Simulation summary

Task: estimate the optPBE-vdW result for the tantalum niobium carbide Ta<sub>2</sub>Nb<sub>2</sub>C<sub>3</sub> (R3m, #160).
Answer: cell volume (hexagonal axes) 264.4 Å³ and number of formula units Z 3

Task: estimate the r2SCAN+rVV10 result for the scandium vanadium oxide ScV<sub>3</sub>O<sub>9</sub> (C2/c, #15).
Answer: conventional cell volume (Z = 4) 831.5 Å³

Task: estimate the r²SCAN result for the tantalum zinc nitride Ta<sub>2</sub>Zn<sub>4</sub>N (P3, #143).
Answer: unit cell volume (Z = 9) 870.0 Å³

Q: What does r2SCAN+rVV10 give for AsCsTe<sub>3</sub>Zn (P2<sub>1</sub>/m, #11)?
A: The volume of the unit cell (12 atoms) is 417.6 Å³ and the volume per atom is 34.80 Å³.

Q: What does r²SCAN give for the molybdenum gallium boride MoGaB (Pmma, #51)?
A: The volume of the unit cell is 77.70 Å³ and the number of atoms in the cell is 6.

Task: estimate the HSE06 result for intermetallic Gd<sub>2</sub>CoIr<sub>5</sub>Pt<sub>4</sub> (Immm, #71) (remark: doubtful: the cell isn't fully relaxed).
Answer: cell volume V (24 atoms) 416.6 Å³ and volume per atom 17.36 Å³

Task: estimate the r²SCAN result for MoRu8 (I4/mmm).
Answer: cell volume V 248.0 Å³, number of atoms in the cell 18 and volume per atom 13.78 Å³

Task: estimate the r²SCAN result for intermetallic Mg<sub>2</sub>WCu<sub>3</sub> (P4/mmm, #123).
Answer: conventional cell volume 86.21 Å³, number of formula units Z 1 and volume per atom 14.37 Å³

Q: What does LDA give for V2CO (R-3m)?
A: The unit cell volume (hexagonal axes, 12 atoms) is 105.2 Å³ and the volume per atom is 8.765 Å³.

Q: What does SevenNet-l3i5+D3(BJ) (machine-learned potential) give for O<sub>6</sub>SiSnZn<sub>2</sub> (R3, #146)?
A: The unit cell volume (hexagonal axes, 30 atoms) is 300.3 Å³.

Q: What does r²SCAN give for Hf<sub>7</sub>O<sub>16</sub>Te (P1, #1)?
A: The cell volume V (Z = 1) is 283.2 Å³ and the volume per atom is 11.80 Å³.

Task: estimate the r²SCAN result for SbTeI (C2/m).
Answer: unit cell volume 453.5 Å³ and number of formula units Z 4

Q: What does PET-MAD-S 1.6 (machine-learned potential) give for As<sub>4</sub>B<sub>2</sub>GaIn (Amm2, #38)?
A: The volume of the unit cell (16 atoms) is 306.4 Å³.

Task: estimate the HSE06 result for intermetallic NbGa<sub>3</sub> (I4/mmm, #139).
Answer: unit cell volume 125.6 Å³ and number of atoms in the cell 8

Q: What does r²SCAN give for In3Sn (Cmmm)?
A: The cell volume V is 213.1 Å³ and the number of formula units Z is 2.

Q: What does r2SCAN+U+rVV10 give for the potassium vanadium bromide KVBr<sub>3</sub> (P6<sub>3</sub>/mmc, #194)?
A: The cell volume (Z = 2) is 288.7 Å³ and the volume per atom is 28.87 Å³.

Q: What does r²SCAN give for Na2Sb5O12 (R3)?
A: The unit cell volume (hexagonal axes, Z = 3) is 775.2 Å³ and the volume per atom is 13.60 Å³.

Task: estimate the r²SCAN result for hexagonal Cu2Co3Ho (#191).
Answer: volume of the conventional unit cell (Z = 1) 83.40 Å³ and volume per atom 13.90 Å³

Q: What does GGA-PBEsol give for the thallium copper tantalum sulfide TlCu<sub>2</sub>TaS<sub>4</sub> (Ama2, #40)?
A: The cell volume V is 716.3 Å³ and the number of atoms in the cell is 32.

Q: What does rev-vdW-DF2 give for rock-salt HRb?
A: The unit cell volume is 211.9 Å³, the number of atoms in the cell is 8 and the volume per atom is 26.49 Å³.

Q: What does MACE-MPA-0 (machine-learned potential) give for Ba<sub>2</sub>O<sub>4</sub>Si (P2<sub>1</sub>/m, #11)?
A: The volume of the unit cell (Z = 2) is 261.7 Å³ and the volume per atom is 18.69 Å³.

Task: estimate the r2SCAN+U result for the silver manganese vanadium chloride AgMnVCl<sub>6</sub> (P-31c, #163).
Answer: volume of the unit cell 413.1 Å³ and number of formula units Z 2

Q: What does MACE-MPA-0 (machine-learned potential) give for rutile O<sub>2</sub>V?
A: The cell volume V is 62.05 Å³ and the number of formula units Z is 2.

Q: What does MACE-MPA-0 (machine-learned potential) give for MgSc2ZrO6 (R3)?
A: The volume of the unit cell (hexagonal axes) is 361.8 Å³ and the number of atoms in the cell is 30.

Task: estimate the HSEsol+SOC result for the barium zirconium tantalum oxide Ba<sub>2</sub>ZrTaO<sub>6</sub> (Fm-3m, #225).
Answer: unit cell volume (Z = 4) 553.8 Å³ and volume per atom 13.84 Å³

Q: What does MACE-MPA-0+D3(BJ) (machine-learned potential) give for Ge<sub>2</sub>InO<sub>7</sub>Sc (C2, #5)?
A: The unit cell volume (22 atoms) is 284.8 Å³.

Task: estimate the r²SCAN result for the barium cerium palladium arsenide BaCePd<sub>2</sub>As<sub>2</sub> (P-3m1, #164).
Answer: unit-cell volume 142.4 Å³, number of atoms in the cell 6 and volume per atom 23.73 Å³

Q: What does r²SCAN give for Mg<sub>2</sub>SeTe<sub>3</sub>Zn<sub>2</sub> (Pm, #6)?
A: The volume of the unit cell (16 atoms) is 469.5 Å³ and the volume per atom is 29.34 Å³.

Task: estimate the SevenNet-l3i5 (machine-learned potential) result for the zirconium copper silicide Zr<sub>3</sub>Cu<sub>4</sub>Si<sub>2</sub> (P-62m, #189).
Answer: unit cell volume 140.8 Å³, number of formula units Z 1 and volume per atom 15.64 Å³

Q: What does r²SCAN give for intermetallic TaWIr<sub>3</sub>Co<sub>3</sub> (Amm2, #38)?
A: The volume of the unit cell is 214.8 Å³ and the number of formula units Z is 2.

Task: estimate the PET-OMat-S (machine-learned potential) result for SSeZr<sub>2</sub> (C2/c, #15).
Answer: unit cell volume 312.6 Å³ and number of formula units Z 4

Q: What does r²SCAN give for the iridium cobalt silicide IrCo<sub>2</sub>Si<sub>6</sub> (P-3m1, #164)?
A: The volume of the unit cell (Z = 1) is 120.5 Å³ and the volume per atom is 13.38 Å³.